Calculated properties

In2Te5 (I4/m), temp. 600 K | r2SCAN+rVV10 | frequency below which phonons contribute 50% of κ_L: 27 cm⁻¹ | frequency below which phonons contribute 90% of κ_L: 64 cm⁻¹
ordered W0.5Mo0.5O2 (Cmmm), temp. 300 K | r2SCAN+U | frequency below which phonons contribute 50% of κ_L: 94 cm⁻¹ | frequency below which phonons contribute 90% of κ_L: 238 cm⁻¹
Zn2CaTeO6 (R3), temp. 300 K | DFT-r2SCAN | frequency below which phonons contribute 50% of κ_L: 60 cm⁻¹ | frequency below which phonons contribute 90% of κ_L: 236 cm⁻¹
ZnGeP2O8 (C2/m), temp. 300 K | DFT-r2SCAN | frequency below which phonons contribute 90% of κ_L: 328 cm⁻¹
MnNiSe2 (P-3m1), temp. 600 K | DFT-r2SCAN | frequency below which phonons contribute 50% of κ_L: 84 cm⁻¹ | frequency below which phonons contribute 90% of κ_L: 150 cm⁻¹
tetradymite-type Sb2Te2Se, temp. 300 K | r2SCAN+rVV10 | frequency below which phonons contribute 50% of κ_L: 32 cm⁻¹ | frequency below which phonons contribute 90% of κ_L: 103 cm⁻¹
FeCu4La4BaO13 (P4/m), temp. 300 K | r2SCAN+U | frequency below which phonons contribute 50% of κ_L: 56 cm⁻¹ | frequency below which phonons contribute 90% of κ_L: 348 cm⁻¹
ordered Ba0.25Sr0.75Te (Pm-3m), temp. 600 K | r2SCAN+rVV10 | frequency below which phonons contribute 50% of κ_L: 48 cm⁻¹ | frequency below which phonons contribute 90% of κ_L: 81 cm⁻¹